Computed values

* Cs2CdPb (Cmcm): SG4 unit cell volume 733.7 Å³, number of formula units Z 4
* InGa3N4 (Pc): GFN1-xTB (tight binding) unit cell volume (16 atoms) 221.9 Å³, volume per atom 13.87 Å³
* Ti2FePt9 (P4/mmm): r²SCAN (remark: not the ground state) unit cell volume 179.2 Å³, number of atoms in the cell 12, volume per atom 14.94 Å³
* Ag3Al2GaS6 (P31m): GGA-PBEsol unit cell volume (Z = 1) 217.2 Å³